Calculated properties

MgCdRh8Zn4Si2 (I4/mmm, No. 139)
functional: HSE06
ΔH_f: -0.7 eV/atom

hexagonal holmium hydroxide, (11-20) face, terminated by 2 H over O and O
functional: r²SCAN
remark: 4f levels left out
onset of empty surface states below the bulk CB edge: 0.14 eV
half the trace of the surface stress tensor (tensile positive): 0.8 N/m

YAuTe2 (Cm)
functional: HSE06
calculated smallest direct gap: 0.84 eV
calculated E_g (with SOC): 0.46 eV
calculated smallest direct gap including spin–orbit coupling (SOC): 0.69 eV

T-yttrium tantalate (I41/a, No. 88)
functional: SevenNet-0 (machine-learned potential)
C11: 219.7 GPa
C12: 123.9 GPa
C13: 68.45 GPa
C33: 193.3 GPa
C44: 26.60 GPa
ω_max(Γ) of the simulation cell: 788.6 1/cm

magnesium boron nitride (Mg3BN3) (P4/mmm, No. 123), +2% uniaxial strain along [001]
functional: PET-OMAD-S (machine-learned potential)
min. optical phonon freq. at Γ (imag. as negative): 166.6 1/cm

MgSb (Pbca, No. 61)
functional: r2SCAN+rVV10
energy above the hull (EAH): 48 meV atom⁻¹
cohesive energy: 2.67 eV/atom
density: 4.52 g/cm^3
formation enthalpy with spin-orbit coupling: -0.362 eV/atom

K2Sc2TiS6 (C2/m, No. 12)
functional: r²SCAN
electron effective mass along b: 1.2 mₑ
effective electron mass at 3° to the a direction: 1.4 mₑ
effective electron mass at 3° to the ab-plane normal: 5.9 mₑ

La2GeSi3 (Pmm2, No. 25)
functional: r²SCAN
imaginary part of the interband dielectric function at 3 eV: 9.8
imaginary part of the interband dielectric function at 5 eV: 7.7